Calculated properties

Crystal & Symmetry & Method & Result \\
\hline
MgLi₂GeS₄ & I4̄2m, no. 121 & MACE-MPA-0 (machine-learned potential) & unit cell volume (Z = 2) 337.4 Å³ \\
SrIn₂Bi₂ & P6₃/mmc, no. 194 & r²SCAN+rVV10 & unit cell volume (Z = 2) 355.4 Å³; volume per atom 35.54 Å³ \\